Calculated properties

* PtIr₂Ti₃ [P4/mmm]: PBEsol+DMFT Sommerfeld parameter γ 17.574 mJ/(mol K²)
* VMnO₄ [Imma]: r2SCAN+U entropy of lattice vibrations at 50 K 3.6 J/(mol K), entropy of lattice vibrations at 100 K 18.6 J/(mol K), entropy of lattice vibrations at 200 K 60.0 J/(mol K), entropy of lattice vibrations at 298 K 97.8 J/(mol K), entropy of lattice vibrations at 600 K 184.2 J/(mol K), entropy of lattice vibrations at 1000 K 256.2 J/(mol K)
* InAuPdMn [F4̄3m]: DFT-r2SCAN energy above the ground-state hull 49 meV per atom, energy of cohesion 3.70 eV/atom, density of states at the Fermi energy 0.36 per eV per atom, bare electronic specific heat coefficient γ 3.36 mJ/(mol K²), crystal density 11.52 g/cm^3, SOC-corrected formation energy -0.417 eV/atom
* FrZnBi [P-6m2]: r2SCAN+rVV10 energy above the ground-state hull 0.0 meV per atom, density of states at the Fermi energy 0.02 per eV per atom, bare electronic specific heat coefficient γ 0.15 mJ/(mol K²), crystal density 7.02 g/cm^3, SOC-corrected formation energy -0.333 eV/atom